Crystal	Space group	Theory	Result
Zr2VAu	P4/mmm	r2SCAN meta-GGA	imaginary part of the interband dielectric function at 3 eV 17; imaginary part of the interband dielectric function at 5 eV 9.0
Zr4InC2As	#187	r2SCAN meta-GGA	imaginary part of the interband dielectric function at 0.5 eV 23; imaginary part of the interband dielectric function at 0.75 eV 22; imaginary part of the interband dielectric function at 1 eV 17; imaginary part of the interband dielectric function at 1.25 eV 17; imaginary part of the interband dielectric function at 1.5 eV 19; imaginary part of the interband dielectric function at 2 eV 17
La4GaGe2	I-42d	r2SCAN meta-GGA	imaginary part of the interband dielectric function at 3 eV 11; imaginary part of the interband dielectric function at 5 eV 8.0
LaPt2Au3	Imm2	r2SCAN meta-GGA	imaginary part of the interband dielectric function at 0.5 eV 19; imaginary part of the interband dielectric function at 0.75 eV 23; imaginary part of the interband dielectric function at 1 eV 28; imaginary part of the interband dielectric function at 1.25 eV 41; imaginary part of the interband dielectric function at 1.5 eV 38; imaginary part of the interband dielectric function at 2 eV 23
Pd5Te6	#12	r2SCAN meta-GGA	imaginary part of the interband dielectric function at 3 eV 4.5; imaginary part of the interband dielectric function at 5 eV 6.3
BaAu2Zn3	C2/m	r2SCAN meta-GGA	imaginary part of the interband dielectric function at 0.5 eV 89; imaginary part of the interband dielectric function at 0.75 eV 68; imaginary part of the interband dielectric function at 1 eV 45; imaginary part of the interband dielectric function at 1.25 eV 34; imaginary part of the interband dielectric function at 1.5 eV 23; imaginary part of the interband dielectric function at 2 eV 15
Ta3Rh4Pd	#51	r2SCAN meta-GGA	imaginary part of the interband dielectric function at 3 eV 22; imaginary part of the interband dielectric function at 5 eV 13
BaPt2In5	Immm	r2SCAN meta-GGA	imaginary part of the interband dielectric function at 0.5 eV 25; imaginary part of the interband dielectric function at 0.75 eV 35; imaginary part of the interband dielectric function at 1 eV 38; imaginary part of the interband dielectric function at 1.25 eV 38; imaginary part of the interband dielectric function at 1.5 eV 42; imaginary part of the interband dielectric function at 2 eV 19